Calculations on the (310) facet of LiNi4Be3 in Im-3m, #229 (without spin polarization) with r2SCAN yield a surface energy of 2.41 J/m².